Computed values

With DFT-r2SCAN, we obtain for CaCoN3 [C2/m] a magnetic moment of 0.00 μB/formula unit.
With DFT-r2SCAN, we obtain for Ba7In3O2 [Cmmm] (remark: the magnetic order is undecided) a magnetic moment of 0.58 μB/formula unit.
Calculations on Cs2CoO2 [C2/m] with r2SCAN+rVV10 yield a magnetic moment of 0.00 μB/formula unit.
With BLYP, we obtain for Sr2MgReO6 [Fm-3m] (remark: doubtful: the smearing may have much effect on the result; another spin order may be lower) a magnetic moment of 0.78 μB/formula unit.
With DFT-r2SCAN, we obtain for GaTi4Se8 [R-3m] a magnetic moment of 0.41 μB/formula unit.
With DFT-r2SCAN, we obtain for Cs4Hg3ZnGa4Te12 [C2/c] a magnetic moment of 0.00 μB/formula unit.
Calculations on Cu7Au5 [P4/mmm] with DFT-r2SCAN yield a magnetic moment of 0.00 μB/formula unit.
With r2SCAN+rVV10, we obtain for RbNaBr2 [R-3m] a magnetic moment of 0.00 μB/formula unit.
Calculations on Ni3Pd6Sb [C2/m] with DFT-r2SCAN (remark: the magnetic order is undecided) yield a magnetic moment of 0.00 μB/formula unit.
Calculations on Fe2Ta2TeSe5 [Pm] with HSE06+D3(BJ) (remark: not the ground state) yield a magnetic moment of 5.84 μB/formula unit.
Calculations on Ti4IrCo [P4/mmm] with DFT-PBEsol yield a magnetic moment of 0.09 μB/formula unit.
Calculations on Sc2Cu2In [P4/mbm] with DFT-r2SCAN yield a magnetic moment of 0.00 μB/formula unit.
Calculations on Sc2Ge2O7 (scandium pyrogermanate) [P21/c] with DFT-r2SCAN yield a magnetic moment of 0.00 μB/formula unit.
With r2SCAN+U, we obtain for Rb3Na2PuF9 [P-3m1] a magnetic moment of 4.00 μB/formula unit.
Calculations on Pt2CrTiO6 [P-1] with r2SCAN+U (remark: the magnetic order is undecided) yield a magnetic moment of 0.00 μB/formula unit.
With LAK, we obtain for L21 Ni2MnIn a magnetic moment of 5.07 μB/formula unit.
Calculations on NbV2O6(PO4) [P4/n] with r2SCAN+rVV10 yield a magnetic moment of 0.00 μB/formula unit.
With DFT-r2SCAN, we obtain for EuTa2S6 [P-1] (remark: the magnetic order is undecided) a magnetic moment of 0.00 μB/formula unit.
With WC, we obtain for NbCoAl2 [P4/mmm] (remark: doubtful) a magnetic moment of 0.46 μB/formula unit.
With r2SCAN+rVV10, we obtain for La2Sn3Bi3 [Pmmm] a magnetic moment of 0.00 μB/formula unit.
With HSEsol, we obtain for FeNi5 [Cmmm] a magnetic moment of 7.29 μB/formula unit.
With DFT-r2SCAN, we obtain for MnFeAl [Pmmm] a magnetic moment of 5.55 μB/formula unit.
Calculations on W2NiCu [Pbcm] with DFT-r2SCAN yield a magnetic moment of 0.00 μB/formula unit.
Calculations on Hf3Cr2C2N3 [R3m] with DFT-PBEsol (remark: another spin order may be lower) yield a magnetic moment of 4.06 μB/formula unit.
With r2SCAN+SOC, we obtain for EuMg2Au [Cmcm] (remark: another spin order may be lower) a magnetic moment of 7.12 μB/formula unit.
Calculations on IrSeI [P213] with optB86b-vdW yield a magnetic moment of 0.00 μB/formula unit.
With BLYP+U, we obtain for MnSe (manganese(II) selenide) [Cmc21] a magnetic moment of 0.00 μB/formula unit.
With DFT-r2SCAN, we obtain for Mg11As4Se5 [I-4m2] a magnetic moment of 0.00 μB/formula unit.
With DFT-PBE, we obtain for Li2HfF6 (lithium hexafluorohafnate) [P-31m] a magnetic moment of 0.00 μB/formula unit.
Calculations on YbPu(BO3)2 [R-3] with DFT-r2SCAN yield a magnetic moment of 4.0 μB/formula unit.
Calculations on ZnInSnN3 [Cc] with DFT-r2SCAN yield a magnetic moment of 0.00 μB/formula unit.
With DFT-r2SCAN, we obtain for Sr2TiRuO6 [P4/mmm] (remark: doubtful; other calculations of this phase find no net moment) a magnetic moment of 2.02 μB/formula unit.